formula & symmetry & case & method & binding energy of one added Mg atom [eV] & voltage for one added Mg atom [V] & volume that one added Mg atom takes up [Å³] & change of the cell's net moment with one Mg atom added [μB] \\
\hline
Gd3 O12 Y5 & P1, triclinic & magnesium interstitial (Mg_i) & r2SCAN & -3.23 & -1.61 & 14.7 & 2 \\